Computed values

## Cr$_2$CN (P-6m2, No. 187)
PBE results
unit cell volume (4 atoms): 32.52 Å³

## Rb2TeBr6 (Fm-3m)
MACE-MPA-0 (machine-learned potential) results
unit cell volume (36 atoms): 1382 Å³

## RbO (Fm-3m, No. 225)
r2SCAN results
unit cell volume (8 atoms): 182.7 Å³

## TiMn$_3$O$_6$ (R3, No. 146)
r²SCAN+rVV10 results
unit cell volume (hexagonal axes, Z = 3): 301.5 Å³

## orthorhombic Ni$_2$Si
r2SCAN results
unit cell volume (12 atoms): 127.8 Å³

## ScAuAl2 (Cmcm)
r2SCAN results
unit cell volume (16 atoms): 285.0 Å³

## AlPtPd$_2$ (P4/mmm, No. 123)
WC results
unit cell volume (Z = 1): 57.88 Å³

## SnIrZr (P-62c, No. 190)
PBEsol results
unit cell volume: 338.2 Å³
number of atoms in the cell: 18

## LuNaSe$_2$ (R-3m, No. 166)
PBE results
unit cell volume (hexagonal axes, Z = 3): 301.2 Å³

## BaSrMg4 (F-43m)
PET-OMAD-S (machine-learned potential) results
unit cell volume: 759.2 Å³
number of formula units Z: 4

## Nb$_5$Sr$_5$O$_{17}$ (Pnnm, No. 58)
r2SCAN results
unit cell volume (Z = 2): 742.0 Å³

## BiPtMgLi (F-43m, No. 216)
rev-vdW-DF2 results
unit cell volume (16 atoms): 297.7 Å³